DFT results

Mo₃Co₃Ru₂ (space group Pmm2) by PBEsol (remark: doubtful) => DOS near EF (about ±0.2 eV) 1.234 states/eV per atom